{"compound": "MgNiO2", "space_group": "#123", "method": "r²SCAN+U", "density [g/cm³]": 5.20, "energy above competing phases [meV/atom]": -5}
{"compound": "Fe2TaAl", "space_group": "#156", "method": "r2SCAN", "density [g/cm³]": 9.86, "energy above competing phases [meV/atom]": 57, "cohesive energy [eV/atom]": 5.45, "states at Fermi level [per eV per atom]": 0.54}
{"compound": "In4Te7Se3", "space_group": "Pm", "method": "r²SCAN+rVV10", "density [g/cm³]": 5.85, "energy above competing phases [meV/atom]": 27, "cohesive energy [eV/atom]": 2.96}
{"compound": "Ca4Sc6O13", "space_group": "#217", "method": "HSE06", "density [g/cm³]": 2.567, "mean distance to the nearest neighbour [Å]": 2.040, "lattice constant a [Å]": 9.381, "mean distance from the Sc site to its 4 nearest neighbours [Å]": 1.972}
{"compound": "Ca(BrO3)2·H2O", "space_group": "#14", "method": "r2SCAN", "density [g/cm³]": 3.36, "energy above competing phases [meV/atom]": 82, "cohesive energy [eV/atom]": 3.23, "measured": "Ca(BrO3)2(H2O) (phase not stated): density = 3.329 g/cm³ (298 K)"}
{"compound": "CdGe2As2", "space_group": "R-3m", "method": "r²SCAN+rVV10", "density [g/cm³]": 6.53, "energy above competing phases [meV/atom]": 127, "cohesive energy [eV/atom]": 3.09, "states at Fermi level [per eV per atom]": 0.24}
{"compound": "amorphous W77Zr13B10", "method": "r2SCAN", "remark": "a learned potential made the glass", "density [g/cm³]": 15.7}
{"compound": "Co2Zn2Ge", "space_group": "P-3m1", "method": "r2SCAN", "density [g/cm³]": 7.89}